DFT results

| formula | space group | expt. | method | formation energy [eV per atom] |
|---|---|---|---|---|
| TaVFe6 | P4/mmm | - | r2SCAN | -0.05 |
| BaIr2P2 | I4/mmm, no. 139 | - | PBE | -0.87 |
| SnMo3S8 | Imm2 | - | LDA | -0.89 |
| SnGe4C | I-4m2, no. 119 | - | PET-OMAD-S (machine-learned potential) | 0.45 |
| NaAuF4 | I4/mcm | - | PBE | -1.74 |
| Cu2O | Pn-3m | formation enthalpy = -168.6 kJ/mol (cubic) | HSE06 | -0.49 |
| HfH | R-3m, no. 166 | - | r2SCAN | -0.40 |
| BeF2 | P41212, no. 92 | BeF2 (quartz type, P3121): formation enthalpy = -1026.8 kJ/mol, or -3.5474 eV/atom (298 K) | r²SCAN+rVV10 | -3.52 |
| GaMo3Te3 | P63/m | - | r²SCAN+rVV10 | -0.21 |
| AgCdF5 | C2/c, no. 15 | - | r2SCAN | -1.68 |
| BaPd2AuP | P4/nmm, no. 129 | - | r2SCAN | -0.76 |
| cubic Ti3Sb | - | - | RPBE | -0.34 |
| LaScZr | R3m, no. 160 | - | r2SCAN | 0.12 |
| LiTi2SbO6 | R3, no. 146 | - | r2SCAN | -2.62 |
| Hf17Pd17Sn16H4 | I-4, no. 82 | - | r2SCAN | -0.69 |
| B2Te2O7 | C2, no. 5 | - | r2SCAN | -1.73 |